DFT results

r2SCAN run on PdAg in C2/m finished: reflectance at 450 nm = 52 %, reflectance at 550 nm = 56 %, reflectance at 633 nm = 61 %, reflectance at 650 nm = 61 %
AM05 run on LaNa2S3ScSe in Pm, #6 (remark: doubtful) finished: effective mass of electrons = 0.66 m_0
r2SCAN run on InLaPt4 in Cmmm, #65 finished: shortest Pt–In bond length = 2.72 angstrom, nearest-neighbour Pt–Pt distance = 2.74 angstrom, shortest La–Pt bond length = 3.04 angstrom
r2SCAN+U run on (10-10) F6Ni2Sr surface in P-31m, #162, top layer Ni, then 2 F, from the bulk band edges finished: surface ionization potential = 7.71 eV
r2SCAN run on CaAg2Sb2 in Cmcm finished: reflectance at 450 nm = 37 %, reflectance at 550 nm = 44 %, reflectance at 633 nm = 54 %, reflectance at 650 nm = 57 %
r2SCAN run on BiLa2Pd4Sb3 in P-4m2, #115 finished: calculated band gap with SOC = 0.00 eV
optB86b-vdW run on B2CaNbO6 in R-3, #148, neutral vacant niobium site, 40-atom supercell, referenced to the pure elements (remark: doubtful: it includes the strain energy of another functional's geometry) finished: energy of formation = 5.44 eV
r2SCAN run on AuBa3Rh in P21/m, #11 finished: Rh-site Vzz = 3.27 ×10²¹ V/m², rhodium electric field gradient (EFG) asymmetry parameter = 0.01
r2SCAN+U run on manganese metasilicate in Pbcn, #60, calculated at 600 K finished: median phonon MFP for thermal transport = 0.83 nm, median group velocity vg of the heat carriers = 2.3 km s⁻¹, median τ of heat-carrying phonons = 0.35 ps
r2SCAN run on Mg2RuSc in Immm, #71 finished: reflectance dip wavelength = 570 nm, dip reflectivity R_dip = 55 %
r2SCAN run on Ga8Mg2Zn in P4/mmm, #123 finished: Mg-site Vzz = 0.25 ×10²¹ V/m², magnesium electric field gradient (EFG) asymmetry parameter = 0.00, Mg quadrupolar coupling magnitude = 1.21 MHz, frequency of the uppermost Mg NQR line = 0.364 MHz
r2SCAN run on Al2B2CdO7 in R32, #155 finished: magnetic moment = 0.00 μ_B/atom
r2SCAN+rVV10 run on nickel gallium sulfide in P-3m1, #164 finished: magnetic moment = 0.00 μ_B/atom
r2SCAN with HSE06's shift run on non-crystalline silicon aluminum oxide (Al/(Si+Al) = 0.09) (remark: a learned potential made the glass) finished: calculated Eg (Tauc) = 7.500 eV, n at 633 nm = 1.478
r2SCAN+rVV10 run on BrN2Sr4 in R-3m, #166 finished: Sr 4d contribution to N(EF) in states per eV per Sr atom = 0.12, N 2p contribution to N(EF) in states per eV per N atom = 0.059, Br 4p contribution to N(EF) in states per eV per Br atom = 0.001
r2SCAN+U run on CrNb3O12Sr4 in Im-3m, #229 finished: lightness in the CIE L*a*b* color space = 35, CIELAB red-green coordinate a* = -3, b* (CIELAB color) = -16, CIELAB chroma C* = 16
PBEsol run on Zr4AsP3 in Pm-3m (remark: doubtful) finished: formation energy per atom = -1.36 eV/atom
SCAN0 run on Cd3HgSSe3 in P3m1, #156 finished: calculated lowest direct bandgap = 1.884 eV
r2SCAN run on C2Cl5Pu4 in Immm, #71 finished: calculated band gap with SOC = 0.00 eV
r2SCAN run on CoPdSnTi in F-43m, #216 finished: reflectance at 450 nm = 42 %, reflectance at 550 nm = 43 %, reflectance at 633 nm = 45 %, reflectance at 650 nm = 45 %
r2SCAN+rVV10 run on non-crystalline Hf-Al-Si-Zr-O-N (cation ratio Hf:Al:Si:Zr = 44:29:17:10, N/(N+O) = 0.19) (remark: a learned potential made the glass) finished: mean Born charge of Al = 2.93 e, mean Born charge of Hf = 4.62 e, mean Born charge of N = -2.66 e, mean Born charge of O = -2.24 e, mean Born charge of Si = 3.41 e, mean Born charge of Zr = 4.84 e
r2SCAN run on Y2CdGe2 in P4/mbm, (110) surface, ending in Ge over Y2Ge2 finished: WF = 4.31 eV
r2SCAN+rVV10 run on La2PdSb2 in P63mc, #186 finished: La 5d contribution to N(EF) in states per eV per La atom = 0.20, La 4f contribution to N(EF) in states per eV per La atom = 0.012, Pd 4d contribution to N(EF) in states per eV per Pd atom = 0.042, Sb 5s contribution to N(EF) in states per eV per Sb atom = 0.001, Sb 5p contribution to N(EF) in states per eV per Sb atom = 0.031
r2SCAN run on GaMgSn2Sr in I-4m2, #119 finished: maximum ρλ over the transport axes = 29.6 ×10⁻¹⁶ Ω m²
r2SCAN run on CaFeIrP2 in I-4m2, #119 (remark: The state that began with all its spins parallel has lost its moments, and lies 33 meV per spin above this order in r2SCAN, which is far less than parallel spins do in the model. So its spins don't follow the model, and none of these values can be relied on) finished: average on-site plus induced spin moment μs per Fe = 1.86 μ_B
r2SCAN+rVV10 run on AsCa2SbZn in P21/m, #11 (remark: without LO-TO splitting) finished: highest optical phonon frequency at Γ = 279 cm-1
r2SCAN run on CCo6NZn2 in P4/mmm, #123 finished: Zn-site Vzz = -0.03 ×10²¹ V/m², C-site Vzz = -0.13 ×10²¹ V/m², carbon electric field gradient (EFG) asymmetry parameter = 0.00, N-site Vzz = 0.10 ×10²¹ V/m², nitrogen electric field gradient (EFG) asymmetry parameter = 0.00, N quadrupolar coupling magnitude = 0.051 MHz
r2SCAN run on Ba2Bi3O9Rb in P-3m1, #164 finished: density of states at the Fermi energy including spin-orbit interaction = 0.09 per eV per atom
r2SCAN with HSE06 band edges run on TaC/InAlAs2 (110) (remark: this method failed a lab check: a barrier's change between two contacts on one III–V crystal; this method failed a lab check: a barrier's change between two nitrides or other such compounds on Si or Ge) finished: φBn = 0.28 eV, φBp = 1.08 eV
r2SCAN+rVV10 shifted to the HSE06 gap run on Cl2KRb in R-3m, #166 finished: refractive index n (λ → ∞) = 1.55, high-frequency relative permittivity = 2.39, n(589 nm) = 1.56, static electronic birefringence = 0.001, birefringence Δn at 589 nm = 0.001, Abbe value = 51
r2SCAN run on B3Mo2NiW in Cmcm, #63 finished: number of 2p electrons per boron atom in filled states = 2.5, centroid of the occupied B 2p PDOS (EF = 0) = -5.27 eV
HSE06 run on C7H8BrNO in P-1, #2 finished: calculated VBM–CBM gap = 4.35 eV